First-principles data

Crystal; Symmetry; experimental value; Method; S_vib at 50 K [J/(mol K)]; S_vib at 100 K [J/(mol K)]; S_vib at 200 K [J/(mol K)]; S_vib at 298 K [J/(mol K)]; S_vib at 600 K [J/(mol K)]; S_vib at 1000 K [J/(mol K)]
ordered BeSe0.5S0.5; #115; -; r2SCAN; 1.6; 7.8; 22.8; 36.2; 66.2; 90.4
tungsten(IV) selenide (WSe2); #187; WSe2 (P63/mmc): standard entropy = 103.2 J/(mol K) (298 K, from 1460-1600 K data, uncertainty 33, vapour pressure); r²SCAN+rVV10; 8.1; 27.9; 65.1; 91.8; 141.9; 179.7
Rb2MnSe2; #72; -; r²SCAN+rVV10; 43.0; 101.0; 177.0; 224.5; 310.5; 374.0
FeGe(BO3)2; #2; -; r²SCAN+U; 3; 21; 73; 125; 253; 366
CsIn3O5; #62; -; r2SCAN; 27.9; 76.5; 162.9; 232.2; 373.5; 484.2
Ag2Cu2TiS4; #121; -; r2SCAN; 50.4; 118.8; 230.4; 308.7; 457.2; 570.6
LiInP2O7; P21; -; r2SCAN; 12; 44; 114; 177; 323; 451
CuAlGeSe4; I-4; -; r2SCAN; 30.8; 87.5; 178.5; 240.8; 358.4; 446.6
BaMgZnS3; #63; -; r2SCAN; 21.0; 64.8; 140.4; 193.8; 294.0; 369.6
GdCu4Ag; #216; -; r2SCAN; 24.0; 80.4; 166.8; 223.2; 325.2; 401.4
K2Ni(CO3)2·4H2O; #14; -; r²SCAN+U+rVV10; 30; 99; 230; 338; 584; 812
InPO4·H2O; #2; -; r2SCAN; 9.0; 33.3; 86.4; 133.2; 242.1; 338.4